Within DFT-r2SCAN, monoclinic MoGdO$_4$Cl in C2/m (temp. 300 K) is found to have a lattice thermal conductivity κ$_L$ of 1.9 W/(m K), a κ$_{lat}$ without phonon-isotope scattering of 1.9 W/(m K), a lattice contribution to the thermal conductivity with 100 nm grains of 1.6 W/(m K), a lattice thermal diffusivity of 1.0 mm²/s, a constant-volume volumetric heat capacity ρc_v of 1.85 MJ/(m³ K) and an anharmonic phonon linewidth as a percentage of phonon frequency (weighted by heat capacity) of 4.4.
monoclinic BAsO$_3$ in P2$_1$/c (temp. 300 K) was studied in r2SCAN+rVV10, where its κ$_L$ along a equals 1.7 W/(m K), its lattice thermal conductivity along the b axis equals 1.9 W/(m K) and its lattice thermal conductivity κ$_l$ in the c direction equals 2.3 W/(m K).
Within DFT-r2SCAN, trigonal TiLaSbO$_6$ in P312 (temp. 300 K) is found to have a κ$_L$ along a of 5.3 W/(m K), a lattice thermal conductivity along the b axis of 5.3 W/(m K) and a lattice thermal conductivity κ$_l$ in the c direction of 4.3 W/(m K).
monazite LaPO$_4$ (temp. 600 K) was studied in DFT-r2SCAN, where its lattice thermal conductivity κ$_L$ equals 2.0 W/(m K), its κ$_{lat}$ without phonon-isotope scattering equals 2.0 W/(m K), its lattice contribution to the thermal conductivity with 100 nm grains equals 1.7 W/(m K), its lattice thermal diffusivity equals 0.69 mm²/s, its constant-volume volumetric heat capacity ρc_v equals 2.82 MJ/(m³ K) and its anharmonic phonon linewidth as a percentage of phonon frequency (weighted by heat capacity) equals 3.6.
Within DFT-r2SCAN, tetragonal In$_2$Ra$_3$O$_5$Cl$_2$ in I4/mmm (temp. 300 K) is found to have a κ$_L$ along a of 2.9 W/(m K), a lattice thermal conductivity along the b axis of 2.9 W/(m K) and a lattice thermal conductivity κ$_l$ in the c direction of 0.96 W/(m K).
rhombohedral AlAuS$_2$ in R-3m (temp. 300 K) was studied in DFT-r2SCAN, where its κ$_L$ along a equals 14 W/(m K), its lattice thermal conductivity along the b axis equals 14 W/(m K) and its lattice thermal conductivity κ$_l$ in the c direction equals 22 W/(m K).
Within DFT-r2SCAN, tetragonal AlGa$_3$P$_4$ in I-42m (temp. 300 K) is found to have a lattice thermal conductivity κ$_L$ of 56 W/(m K), a κ$_{lat}$ without phonon-isotope scattering of 58 W/(m K), a lattice contribution to the thermal conductivity with 100 nm grains of 12 W/(m K), a lattice thermal diffusivity of 32 mm²/s, a constant-volume volumetric heat capacity ρc_v of 1.75 MJ/(m³ K) and an anharmonic phonon linewidth as a percentage of phonon frequency (weighted by heat capacity) of 0.58.
Within DFT-r2SCAN, LiNdTi2O6 in Pmc21 (at 300 K) is found to have a lattice thermal conductivity κ$_L$ of 4.3 W/(m K), a κ$_{lat}$ without phonon-isotope scattering of 4.4 W/(m K), a lattice contribution to the thermal conductivity with 100 nm grains of 3.0 W/(m K), a lattice thermal diffusivity of 1.5 mm²/s, a constant-volume volumetric heat capacity ρc_v of 2.82 MJ/(m³ K) and an anharmonic phonon linewidth as a percentage of phonon frequency (weighted by heat capacity) of 2.7.
Within DFT-r2SCAN, BaSiO3 in C2/c (at 600 K) is found to have a lattice thermal conductivity κ$_L$ of 1.4 W/(m K), a κ$_{lat}$ without phonon-isotope scattering of 1.4 W/(m K), a lattice contribution to the thermal conductivity with 100 nm grains of 1.2 W/(m K), a lattice thermal diffusivity of 0.67 mm²/s, a constant-volume volumetric heat capacity ρc_v of 2.15 MJ/(m³ K) and an anharmonic phonon linewidth as a percentage of phonon frequency (weighted by heat capacity) of 4.5.
orthorhombic AlScZnS$_4$ in Imma (temp. 300 K) was studied in DFT-r2SCAN, where its lattice thermal conductivity κ$_L$ equals 7.7 W/(m K), its κ$_{lat}$ without phonon-isotope scattering equals 7.7 W/(m K), its lattice contribution to the thermal conductivity with 100 nm grains equals 3.8 W/(m K), its lattice thermal diffusivity equals 4.0 mm²/s, its constant-volume volumetric heat capacity ρc_v equals 1.90 MJ/(m³ K) and its anharmonic phonon linewidth as a percentage of phonon frequency (weighted by heat capacity) equals 2.2.
Within r2SCAN+U, tetragonal WTaMnO$_6$ in P4$_2$nm (temp. 600 K) is found to have a κ$_L$ along a of 3.6 W/(m K), a lattice thermal conductivity along the b axis of 3.6 W/(m K) and a lattice thermal conductivity κ$_l$ in the c direction of 3.0 W/(m K).
Within r2SCAN+rVV10, orthorhombic InScTe$_3$ in Cmc2$_1$ (temp. 600 K) is found to have a κ$_L$ along a of 1.9 W/(m K), a lattice thermal conductivity along the b axis of 0.35 W/(m K) and a lattice thermal conductivity κ$_l$ in the c direction of 1.4 W/(m K).
orthorhombic BaGe$_6$N$_8$ in Imm2 (temp. 600 K) was studied in DFT-r2SCAN, where its lattice thermal conductivity κ$_L$ equals 5.1 W/(m K), its κ$_{lat}$ without phonon-isotope scattering equals 5.1 W/(m K), its lattice contribution to the thermal conductivity with 100 nm grains equals 3.6 W/(m K), its lattice thermal diffusivity equals 1.9 mm²/s, its constant-volume volumetric heat capacity ρc_v equals 2.68 MJ/(m³ K) and its anharmonic phonon linewidth as a percentage of phonon frequency (weighted by heat capacity) equals 1.9.
Within DFT-r2SCAN, monoclinic YAu$_2$S$_4$O$_{16}$ in C2/m (temp. 600 K) is found to have a κ$_L$ along a of 1.1 W/(m K), a lattice thermal conductivity along the b axis of 1.8 W/(m K) and a lattice thermal conductivity κ$_l$ in the c direction of 0.96 W/(m K).
rhombohedral K$_2$PbO$_6$H$_6$ in R-3 (temp. 300 K) was studied in DFT-r2SCAN, where its κ$_L$ along a equals 1.8 W/(m K), its lattice thermal conductivity along the b axis equals 1.8 W/(m K) and its lattice thermal conductivity κ$_l$ in the c direction equals 2.3 W/(m K).
monoclinic Ti$_2$ZrO$_6$ in Cm (temp. 300 K) was studied in DFT-r2SCAN, where its lattice thermal conductivity κ$_L$ equals 2.4 W/(m K), its κ$_{lat}$ without phonon-isotope scattering equals 2.4 W/(m K), its lattice contribution to the thermal conductivity with 100 nm grains equals 2.2 W/(m K), its lattice thermal diffusivity equals 0.91 mm²/s, its constant-volume volumetric heat capacity ρc_v equals 2.66 MJ/(m³ K) and its anharmonic phonon linewidth as a percentage of phonon frequency (weighted by heat capacity) equals 6.9.
Within DFT-r2SCAN, delta′-Ti$_2$N in I4$_1$/amd (temp. 600 K) (remark: metallic, and in good metals electrons carry most of the heat; by r2SCAN, their part is 19 W/(m K) at 300 K; the lattice part leaves out scattering by electrons, so may be too high) is found to have a lattice thermal conductivity κ$_L$ of 23 W/(m K), a κ$_{lat}$ without phonon-isotope scattering of 24 W/(m K), a lattice contribution to the thermal conductivity with 100 nm grains of 14 W/(m K), a lattice thermal diffusivity of 7.5 mm²/s, a constant-volume volumetric heat capacity ρc_v of 3.05 MJ/(m³ K) and an anharmonic phonon linewidth as a percentage of phonon frequency (weighted by heat capacity) of 1.0.
Within DFT-r2SCAN, tetragonal Zn$_2$YLaAs$_2$O$_2$ in P4mm (temp. 600 K) is found to have a lattice thermal conductivity κ$_L$ of 2.4 W/(m K), a κ$_{lat}$ without phonon-isotope scattering of 2.4 W/(m K), a lattice contribution to the thermal conductivity with 100 nm grains of 2.0 W/(m K), a lattice thermal diffusivity of 1.1 mm²/s, a constant-volume volumetric heat capacity ρc_v of 2.22 MJ/(m³ K) and an anharmonic phonon linewidth as a percentage of phonon frequency (weighted by heat capacity) of 4.9.
Within DFT-r2SCAN, monoclinic TiYO$_3$F in C2/m (temp. 300 K) is found to have a lattice thermal conductivity κ$_L$ of 4.2 W/(m K), a κ$_{lat}$ without phonon-isotope scattering of 4.2 W/(m K), a lattice contribution to the thermal conductivity with 100 nm grains of 3.1 W/(m K), a lattice thermal diffusivity of 1.8 mm²/s, a constant-volume volumetric heat capacity ρc_v of 2.37 MJ/(m³ K) and an anharmonic phonon linewidth as a percentage of phonon frequency (weighted by heat capacity) of 3.2.
Within r2SCAN+U, monoclinic MnZnSi$_2$O$_6$ in C2/c (temp. 600 K) is found to have a lattice thermal conductivity κ$_L$ of 3.0 W/(m K), a κ$_{lat}$ without phonon-isotope scattering of 3.0 W/(m K), a lattice contribution to the thermal conductivity with 100 nm grains of 2.6 W/(m K), a lattice thermal diffusivity of 0.94 mm²/s, a constant-volume volumetric heat capacity ρc_v of 3.16 MJ/(m³ K) and an anharmonic phonon linewidth as a percentage of phonon frequency (weighted by heat capacity) of 4.7.
monoclinic Mn$_2$Ba$_2$As$_2$O in C2/m (temp. 300 K) was studied in DFT-r2SCAN, where its lattice thermal conductivity κ$_L$ equals 3.4 W/(m K), its κ$_{lat}$ without phonon-isotope scattering equals 3.4 W/(m K), its lattice contribution to the thermal conductivity with 100 nm grains equals 2.4 W/(m K), its lattice thermal diffusivity equals 2.0 mm²/s, its constant-volume volumetric heat capacity ρc_v equals 1.68 MJ/(m³ K) and its anharmonic phonon linewidth as a percentage of phonon frequency (weighted by heat capacity) equals 1.5.
MnAlGe in Pnma (at 600 K) was studied in DFT-r2SCAN, where its κ$_L$ along a equals 1.9 W/(m K), its lattice thermal conductivity along the b axis equals 2.1 W/(m K) and its lattice thermal conductivity κ$_l$ in the c direction equals 1.9 W/(m K).
triclinic V$_2$InO$_6$ in P-1 (temp. 300 K) was studied in r2SCAN+U, where its lattice thermal conductivity κ$_L$ equals 4.7 W/(m K), its κ$_{lat}$ without phonon-isotope scattering equals 4.7 W/(m K), its lattice contribution to the thermal conductivity with 100 nm grains equals 3.4 W/(m K), its lattice thermal diffusivity equals 1.8 mm²/s, its constant-volume volumetric heat capacity ρc_v equals 2.68 MJ/(m³ K) and its anharmonic phonon linewidth as a percentage of phonon frequency (weighted by heat capacity) equals 2.9.
hexagonal V$_2$Cs$_3$Br$_9$ in P6$_3$/mmc (temp. 300 K) was studied in r2SCAN+U+rVV10, where its lattice thermal conductivity κ$_L$ equals 0.42 W/(m K), its κ$_{lat}$ without phonon-isotope scattering equals 0.42 W/(m K), its lattice contribution to the thermal conductivity with 100 nm grains equals 0.38 W/(m K), its lattice thermal diffusivity equals 0.34 mm²/s, its constant-volume volumetric heat capacity ρc_v equals 1.23 MJ/(m³ K) and its anharmonic phonon linewidth as a percentage of phonon frequency (weighted by heat capacity) equals 4.8.